Task: estimate the PBEsol+DMFT result for Co4 Cu4 Ru1 [I4/mmm].
Answer: electronic heat capacity coefficient γ 113.85 mJ/(mol K²)

Task: estimate the r²SCAN+rVV10 result for amorphous Pb50Bi30Te20 oxide (remark: a learned potential made the glass).
Answer: vibrational entropy at 300 K 3.84 k_B per atom and zero-point energy 47.0 meV/atom

Task: estimate the r²SCAN result for Ge14 P3 Si15 [P1].
Answer: energy above hull 94 meV/atom, cohesive energy 4.14 eV/atom, states at Fermi level 0.18 per eV per atom, unenhanced Sommerfeld coefficient 13.4 mJ/(mol K²) and density 3.79 g/cm³

Task: estimate the r²SCAN result for Ag2 I6 O18 Ti1 [R-3].
Answer: vibrational entropy (50 K) 97 J/(mol K), vibrational entropy (100 K) 240 J/(mol K), vibrational entropy (200 K) 486 J/(mol K), vibrational entropy (298 K) 680 J/(mol K), vibrational entropy (600 K) 1088 J/(mol K) and vibrational entropy (1000 K) 1418 J/(mol K)

Task: estimate the r²SCAN result for In2 Mo1 O8 Te1 [Cmmm].
Answer: energy above hull 91 meV/atom, cohesive energy 4.62 eV/atom, states at Fermi level 0.04 per eV per atom, unenhanced Sommerfeld coefficient 1.1 mJ/(mol K²), density 6.50 g/cm³ and formation energy with spin-orbit coupling -1.663 eV/atom

Q: What does r²SCAN give for Ca6MgIn3 [P21/m]?
A: The energy above hull is 52 meV/atom, the cohesive energy is 2.52 eV/atom, the states at Fermi level is 0.41 per eV per atom, the unenhanced Sommerfeld coefficient is 9.6 mJ/(mol K²) and the density is 3.31 g/cm³.

Q: What does PBEsol+DMFT give for MoPdCo2Ge2 [P4mm]?
A: The electronic heat capacity coefficient γ is 13.914 mJ/(mol K²).

Q: What does PBEsol+DMFT give for the (100) facet of Ni1 Si1 Zr1 [I4/mmm] (11.1 Å thick)?
A: The electronic heat capacity coefficient γ is 5.712 mJ/(mol K²).